{"formula": "Ni6WTi", "sg": "P-6m2, hexagonal", "xc": "DFT (r2SCAN)", "unit cell volume [Å³]": 92.00, "number of formula units Z": 1}
{"formula": "GaMoO4F", "sg": "P4/nmm", "xc": "DFT (r2SCAN)", "cell volume V (Z = 2) [Å³]": 182.5}
{"formula": "Cd4TeSe3", "sg": "P-43m, cubic", "xc": "bond-order (force field)", "volume of the conventional unit cell [Å³]": 232.6, "number of formula units Z": 1}
{"formula": "Ga3PNSb", "sg": "Cm, monoclinic", "xc": "DFT-PBEsol", "volume of the unit cell [Å³]": 227.3, "number of atoms in the cell": 12}
{"formula": "AgAlS2", "sg": "R3m", "xc": "hybrid DFT (HSE06)", "volume of the conventional unit cell (hexagonal axes, 12 atoms) [Å³]": 221.5, "volume per atom [Å³]": 18.46}
{"formula": "Ga5Ni2Ba", "sg": "Immm, orthorhombic", "xc": "DFT (r2SCAN)", "unit cell volume [Å³]": 290.7, "number of atoms in the cell": 16, "volume per atom [Å³]": 18.17}
{"formula": "Mg3Rh3In", "sg": "R-3m", "xc": "DFT (r2SCAN)", "unit cell volume (hexagonal axes) [Å³]": 359.9, "number of atoms in the cell": 21}
{"formula": "rubidium metavanadate (RbVO3)", "sg": "Pbcm, orthorhombic", "xc": "DFT (r2SCAN)", "unit cell volume (20 atoms) [Å³]": 344.2, "volume per atom [Å³]": 17.21}
{"formula": "PbLi2SiO4", "sg": "I-42m, tetragonal", "xc": "DFT (r2SCAN)", "unit-cell volume [Å³]": 183.8, "number of formula units Z": 2, "volume per atom [Å³]": 11.49}
{"formula": "Hf3Mn2Si4", "sg": "C2/m, monoclinic", "xc": "DFT (r2SCAN)", "conventional cell volume [Å³]": 271.6, "number of atoms in the cell": 18}
{"formula": "W3B4", "sg": "Immm, orthorhombic", "xc": "r2SCAN+rVV10", "unit cell volume (14 atoms) [Å³]": 134.3, "volume per atom [Å³]": 9.591}
{"formula": "GaFe6Ge", "sg": "P-6m2, hexagonal", "xc": "DFT (r2SCAN)", "volume of the conventional unit cell (8 atoms) [Å³]": 97.44}
{"formula": "Cu5ZnP2BiAs", "sg": "Amm2, orthorhombic", "xc": "DFT-PBE", "cell volume (Z = 2) [Å³]": 338.1, "volume per atom [Å³]": 16.90}
{"formula": "wurtzite copper hydride", "xc": "HSE06+D3", "cell volume (4 atoms) [Å³]": 30.40}
{"formula": "HgZn3Cd6Se2Te8", "sg": "C2, monoclinic", "xc": "DFT-PBE", "remark": "doubtful: it relaxed to a cell whose proportions differ from the given one's by over 8%", "volume of the unit cell (40 atoms) [Å³]": 1315}
{"formula": "sphalerite-type cadmium selenide", "xc": "DFT-PBE", "conventional cell volume [Å³]": 238.5, "number of atoms in the cell": 8, "volume per atom [Å³]": 29.81}
{"formula": "Hg6CdSeTeS5", "sg": "Cm, monoclinic", "xc": "PET-OMat-S+D3(BJ) (machine-learned potential)", "volume of the unit cell [Å³]": 769.6, "number of formula units Z": 2, "volume per atom [Å³]": 27.48}
{"formula": "Np(BH4)4", "sg": "P42/nmc", "xc": "r2SCAN+rVV10", "cell volume V (42 atoms) [Å³]": 415.8, "volume per atom [Å³]": 9.900}
{"formula": "aluminum niobate (AlNbO4)", "sg": "P-421m, tetragonal", "xc": "SevenNet-0 (machine-learned potential)", "cell volume [Å³]": 133.2, "number of atoms in the cell": 12, "volume per atom [Å³]": 11.10}
{"formula": "dibarium ferrite (Ba2Fe2O5)", "sg": "C2, monoclinic", "xc": "r2SCANh", "unit cell volume (Z = 2) [Å³]": 289.8}
{"formula": "body-centered cubic vanadium", "xc": "MS2", "volume of the unit cell (2 atoms) [Å³]": 26.29}
{"formula": "Ba6Cm2Mo3O18", "sg": "P-1", "xc": "r2SCAN+U", "cell volume V [Å³]": 455.9, "number of atoms in the cell": 29}
{"formula": "CsLuTiO4", "sg": "P4/nmm", "xc": "hybrid DFT (HSE06)", "volume of the unit cell (Z = 2) [Å³]": 221.1, "volume per atom [Å³]": 15.79}
{"formula": "copper indium diselenide (CuInSe2)", "sg": "Fdd2, orthorhombic", "xc": "MACE-MPA-0 (machine-learned potential)", "unit cell volume (Z = 8) [Å³]": 813.7}
{"formula": "L10 FeNi", "sg": "P4/mmm, tetragonal", "xc": "EAM (force field)", "volume of the conventional unit cell (2 atoms) [Å³]": 20.64}
{"formula": "SnSi2", "sg": "P-3m1, trigonal", "xc": "PET-OMAD-S (machine-learned potential)", "conventional cell volume [Å³]": 144.3, "number of formula units Z": 2}
{"formula": "wolframite-type gallium niobate", "xc": "hybrid DFT (HSE06)", "cell volume [Å³]": 126.6, "number of atoms in the cell": 12}
{"formula": "Y3TiCo8", "sg": "R3m", "xc": "DFT (r2SCAN)", "remark": "doubtful", "volume of the conventional unit cell (hexagonal axes) [Å³]": 528.8, "number of atoms in the cell": 36, "volume per atom [Å³]": 14.69}
{"formula": "Ag2CaSeTe", "sg": "P3m1, trigonal", "xc": "DFT (r2SCAN)", "cell volume V (5 atoms) [Å³]": 126.9}
{"formula": "AuCu2Mg3Ba3", "sg": "P-6, hexagonal", "xc": "DFT-PBEsol", "unit-cell volume (9 atoms) [Å³]": 248.5, "volume per atom [Å³]": 27.61}
{"formula": "Sn3MgO4", "sg": "P4/mmm, tetragonal", "xc": "DFT-PBE", "cell volume V (Z = 1) [Å³]": 141.4}
{"formula": "AlZnNSe", "sg": "R3m, rhombohedral", "xc": "DFT-PBEsol", "unit cell volume (hexagonal axes) [Å³]": 185.5, "number of atoms in the cell": 12}